[r2SCAN] a-Ni51N28Si21 (remark: a learned potential made the glass; the alloy has partly unmixed): S_vib(300 K) = 2.62 k_B per atom, ZPVE = 65.0 meV/atom
[r2SCAN] amorphous Ta50Y50 alloy (remark: a learned potential made the glass): S_vib(300 K) = 5.29 k_B per atom, ZPVE = 20.4 meV/atom